Simulation summary

r2SCAN+rVV10 gives YSb2 in C2/m an energy above hull of 48 meV/atom, a cohesive energy of 4.20 eV/atom, a states at Fermi level of 0.27 per eV per atom, an unenhanced Sommerfeld coefficient of 1.92 mJ/(mol K²), a density of 6.68 g/cm³ and a formation energy with spin-orbit coupling of -0.892 eV/atom.
r²SCAN predicts that Zn4Au9Ag2 in P-3m1 has an energy above hull of 64 meV/atom, a cohesive energy of 2.93 eV/atom, a states at Fermi level of 0.28 per eV per atom, an unenhanced Sommerfeld coefficient of 10.1 mJ/(mol K²), a density of 14.21 g/cm³ and a formation energy with spin-orbit coupling of -0.102 eV/atom.
r²SCAN gives Al2PdY3 in P4/mmm an energy above hull of 42 meV/atom, a cohesive energy of 4.53 eV/atom, a states at Fermi level of 0.36 per eV per atom, an unenhanced Sommerfeld coefficient of 5.10 mJ/(mol K²) and a density of 5.18 g/cm³.
r²SCAN gives Sc2Y2C2N in C2/m an energy above hull of 95 meV/atom, a cohesive energy of 6.08 eV/atom, a states at Fermi level of 0.09 per eV per atom, an unenhanced Sommerfeld coefficient of 1.47 mJ/(mol K²) and a density of 4.41 g/cm³.
r²SCAN gives GaZnIrRh in F-43m an energy above hull of 0.0 meV/atom, a cohesive energy of 4.76 eV/atom, a states at Fermi level of 0.24 per eV per atom, an unenhanced Sommerfeld coefficient of 2.24 mJ/(mol K²), a density of 13.25 g/cm³ and a formation energy with spin-orbit coupling of -0.532 eV/atom.
r²SCAN gives Zn4Ba3Si4 in Immm an energy above hull of 28 meV/atom, a cohesive energy of 3.19 eV/atom, a states at Fermi level of 0.23 per eV per atom, an unenhanced Sommerfeld coefficient of 6.1 mJ/(mol K²) and a density of 4.97 g/cm³.
r²SCAN gives AuNi2La5 in I4/mcm an energy above hull of 23 meV/atom, a cohesive energy of 4.41 eV/atom, a states at Fermi level of 0.89 per eV per atom, an unenhanced Sommerfeld coefficient of 16.80 mJ/(mol K²), a density of 7.78 g/cm³ and a formation energy with spin-orbit coupling of -0.371 eV/atom.
r²SCAN gives AgRhO3 in Pmma an energy above hull of 64 meV/atom, a cohesive energy of 3.94 eV/atom, a states at Fermi level of 0.57 per eV per atom, an unenhanced Sommerfeld coefficient of 6.70 mJ/(mol K²) and a density of 7.39 g/cm³.
r2SCAN+rVV10 gives BiSnAs2 in R3m an energy above hull of 117 meV/atom, a cohesive energy of 2.99 eV/atom, a states at Fermi level of 0.51 per eV per atom, an unenhanced Sommerfeld coefficient of 4.80 mJ/(mol K²), a density of 7.43 g/cm³ and a formation energy with spin-orbit coupling of 0.073 eV/atom.
r²SCAN gives LaY2MgO in P4/mmm an energy above hull of 61 meV/atom, a cohesive energy of 4.62 eV/atom, a states at Fermi level of 0.69 per eV per atom, an unenhanced Sommerfeld coefficient of 8.10 mJ/(mol K²) and a density of 4.93 g/cm³.
r²SCAN gives ScHfNi2Sb2 in I-42d an energy above hull of 14 meV/atom, a cohesive energy of 4.93 eV/atom, a states at Fermi level of 0.38 per eV per atom, an unenhanced Sommerfeld coefficient of 5.34 mJ/(mol K²), a density of 8.66 g/cm³ and a formation energy with spin-orbit coupling of -0.800 eV/atom.
r²SCAN gives Al2ZnCr in I4/mmm an energy above hull of 64 meV/atom, a cohesive energy of 3.13 eV/atom, a states at Fermi level of 0.38 per eV per atom, an unenhanced Sommerfeld coefficient of 3.60 mJ/(mol K²) and a density of 4.87 g/cm³.
r²SCAN predicts that Ru4UB4 in I41/acd has an energy above hull of 0.0 meV/atom, a cohesive energy of 6.65 eV/atom, a states at Fermi level of 0.06 per eV per atom, an unenhanced Sommerfeld coefficient of 1.17 mJ/(mol K²), a density of 10.87 g/cm³ and a formation energy with spin-orbit coupling of -0.502 eV/atom. In the lab, Ru4UB4 (phase not stated) shows a Sommerfeld coefficient of 170.1 mJ/(mol K²).
r²SCAN predicts that CoCaGe3 in Cmmm has an energy above hull of 35 meV/atom, a cohesive energy of 4.03 eV/atom, a states at Fermi level of 0.48 per eV per atom, an unenhanced Sommerfeld coefficient of 5.70 mJ/(mol K²) and a density of 5.71 g/cm³.
r²SCAN predicts that SnFe6V5 in Immm has an energy above hull of 118 meV/atom, a cohesive energy of 4.57 eV/atom, a states at Fermi level of 0.70 per eV per atom, an unenhanced Sommerfeld coefficient of 19.9 mJ/(mol K²), a density of 7.44 g/cm³ and a formation energy with spin-orbit coupling of -0.020 eV/atom.
r²SCAN gives NiCo2 in P-3m1 an energy above hull of 39 meV/atom, a cohesive energy of 4.69 eV/atom, a states at Fermi level of 0.82 per eV per atom, an unenhanced Sommerfeld coefficient of 5.79 mJ/(mol K²) and a density of 9.20 g/cm³.
r²SCAN predicts that Ru4YCa in F-43m has an energy above hull of 59 meV/atom, a cohesive energy of 5.33 eV/atom, a states at Fermi level of 0.92 per eV per atom, an unenhanced Sommerfeld coefficient of 12.96 mJ/(mol K²) and a density of 8.26 g/cm³.
r²SCAN gives La2Ni4InSb3 in P-4m2 an energy above hull of 8 meV/atom, a cohesive energy of 4.37 eV/atom, a states at Fermi level of 0.48 per eV per atom, an unenhanced Sommerfeld coefficient of 11.4 mJ/(mol K²), a density of 8.21 g/cm³ and a formation energy with spin-orbit coupling of -0.714 eV/atom.
r²SCAN gives Ir4MgSc3 in R-3m an energy above hull of 0.0 meV/atom, a cohesive energy of 6.25 eV/atom, a states at Fermi level of 0.36 per eV per atom, an unenhanced Sommerfeld coefficient of 6.80 mJ/(mol K²), a density of 11.97 g/cm³ and a formation energy with spin-orbit coupling of -0.939 eV/atom.
r²SCAN gives Ga2Cu3Pt4 in C2/m an energy above hull of 47 meV/atom, a cohesive energy of 4.87 eV/atom, a states at Fermi level of 0.24 per eV per atom, an unenhanced Sommerfeld coefficient of 5.13 mJ/(mol K²), a density of 14.91 g/cm³ and a formation energy with spin-orbit coupling of -0.395 eV/atom.
r²SCAN predicts that Pt6LaCa8 in R-3 has an energy above hull of 35 meV/atom, a cohesive energy of 4.55 eV/atom, a states at Fermi level of 0.35 per eV per atom, an unenhanced Sommerfeld coefficient of 12.3 mJ/(mol K²), a density of 7.07 g/cm³ and a formation energy with spin-orbit coupling of -0.865 eV/atom.
r²SCAN predicts that Y2Co2AlSn3 in Cm has an energy above hull of 135 meV/atom, a cohesive energy of 4.34 eV/atom, a states at Fermi level of 0.29 per eV per atom, an unenhanced Sommerfeld coefficient of 5.44 mJ/(mol K²), a density of 7.19 g/cm³ and a formation energy with spin-orbit coupling of -0.453 eV/atom.
r²SCAN predicts that AlCrV2 in P4/mmm has an energy above hull of 102 meV/atom, a cohesive energy of 4.23 eV/atom, a states at Fermi level of 0.44 per eV per atom, an unenhanced Sommerfeld coefficient of 4.16 mJ/(mol K²) and a density of 5.43 g/cm³.
r2SCAN+rVV10 predicts that TcCu2RbBr8 in C2/m has an energy above hull of 79 meV/atom, a cohesive energy of 3.00 eV/atom, a states at Fermi level of 0.49 per eV per atom, an unenhanced Sommerfeld coefficient of 13.9 mJ/(mol K²) and a density of 4.48 g/cm³.
r²SCAN gives Ir2Ca3As3 in Cmcm an energy above hull of 66 meV/atom, a cohesive energy of 4.57 eV/atom, a states at Fermi level of 0.46 per eV per atom, an unenhanced Sommerfeld coefficient of 8.72 mJ/(mol K²), a density of 7.29 g/cm³ and a formation energy with spin-orbit coupling of -0.927 eV/atom.
r²SCAN predicts that In4Au3AgLa2 in P-4m2 has an energy above hull of 28 meV/atom, a cohesive energy of 3.68 eV/atom, a states at Fermi level of 0.54 per eV per atom, an unenhanced Sommerfeld coefficient of 12.8 mJ/(mol K²), a density of 9.86 g/cm³ and a formation energy with spin-orbit coupling of -0.641 eV/atom.
r²SCAN predicts that Ni4YLa3 in Pmm2 has an energy above hull of 8 meV/atom, a cohesive energy of 4.60 eV/atom, a states at Fermi level of 0.73 per eV per atom, an unenhanced Sommerfeld coefficient of 13.76 mJ/(mol K²) and a density of 6.98 g/cm³.
r²SCAN gives Zn2MoTi3 in Cmmm an energy above hull of 2 meV/atom, a cohesive energy of 4.00 eV/atom, a states at Fermi level of 0.96 per eV per atom, an unenhanced Sommerfeld coefficient of 13.62 mJ/(mol K²) and a density of 6.61 g/cm³.
r²SCAN gives Pt8PdSr3 in R-3m an energy above hull of 37 meV/atom, a cohesive energy of 5.32 eV/atom, a states at Fermi level of 0.60 per eV per atom, an unenhanced Sommerfeld coefficient of 17.0 mJ/(mol K²), a density of 13.83 g/cm³ and a formation energy with spin-orbit coupling of -0.717 eV/atom.
r²SCAN predicts that La3Zr7Ir4 in C2/m has an energy above hull of 83 meV/atom, a cohesive energy of 6.29 eV/atom, a states at Fermi level of 0.90 per eV per atom, an unenhanced Sommerfeld coefficient of 29.7 mJ/(mol K²), a density of 9.24 g/cm³ and a formation energy with spin-orbit coupling of -0.574 eV/atom.
r²SCAN gives Ga2Zn5Ag4 in C2/m an energy above hull of 69 meV/atom, a cohesive energy of 2.20 eV/atom, a states at Fermi level of 0.24 per eV per atom, an unenhanced Sommerfeld coefficient of 6.3 mJ/(mol K²) and a density of 8.33 g/cm³.
r²SCAN predicts that Al3AgSc4 in Pmmm has an energy above hull of 10 meV/atom, a cohesive energy of 4.14 eV/atom, a states at Fermi level of 0.66 per eV per atom, an unenhanced Sommerfeld coefficient of 12.40 mJ/(mol K²) and a density of 3.92 g/cm³.